First-principles data

* ordered Mg$_{0.25}$Zn$_{0.75}$Zr (No. 123): DFT (r2SCAN) G-modulus 45.4 GPa, Young's modulus 119 GPa, Poisson's ratio σ 0.31, mass per unit volume 6.36 g/cm3, bulk modulus −V(∂P/∂V) 101 GPa, universal elastic anisotropy index 1.9
* La3SbO3 (C2/c): DFT (r2SCAN) G-modulus 26 GPa, Young's modulus 67 GPa